With PET-OMat-S (machine-learned potential), we obtain for Ca4Fe4P4CN3 in I4mm a formation enthalpy of -0.8 eV atom⁻¹.

With DFT (r2SCAN), we obtain for GdGe2Ni in Cmcm a formation enthalpy of -0.7 eV atom⁻¹.

Calculations on Sr6Bi3Sb in P21/c with r2SCAN+rVV10 yield a formation enthalpy of -1.1 eV atom⁻¹.

With DFT (r2SCAN), we obtain for TaCr2B4 in Immm a formation enthalpy of -0.5 eV atom⁻¹.

Calculations on ordered Sn0.5Ge0.25Si0.25 in I-42d with DFT (r2SCAN) yield a formation enthalpy of 0.1 eV atom⁻¹.

With DFT (r2SCAN), we obtain for NaPtRhO4 in Imma a formation enthalpy of -1.1 eV atom⁻¹.

Calculations on ClGdPd15Se31 in P1 with r2SCAN+rVV10 yield a formation enthalpy of -0.4 eV atom⁻¹.

With DFT (r2SCAN), we obtain for CuNiSnTi in F-43m a formation enthalpy of -0.3 eV atom⁻¹.

With r2SCAN+rVV10, we obtain for BeSe in P-3m1 a formation enthalpy of -0.8 eV atom⁻¹.

Calculations on a disordered solid solution of Sc0.5Y0.5VO4 in I41/amd with DFT (r2SCAN) yield a formation enthalpy of -3.2 eV atom⁻¹.

With DFT (r2SCAN), we obtain for Co2Ge in Pnma a formation enthalpy of 0.0 eV atom⁻¹.

With OFR2, we obtain for C4OSn5 in R-3m (remark: doubtful: it includes the strain energy of another functional's geometry) a formation enthalpy of 0.7 eV atom⁻¹.

With DFT (r2SCAN), we obtain for Ba6SrCa5 in Cmmm a formation enthalpy of 0.0 eV atom⁻¹.

Calculations on bertrandite (Be4H2O9Si2) with r2SCAN+D4 yield a formation enthalpy of -2.7 eV atom⁻¹.

With DFT (r2SCAN), we obtain for AlGeMn2Nd2Si2 in Amm2 a formation enthalpy of -0.7 eV atom⁻¹.

Calculations on ordered Ba0.5Ca0.5Si2 in I-4m2 with PET-OMat-S (machine-learned potential) yield a formation enthalpy of -0.3 eV atom⁻¹.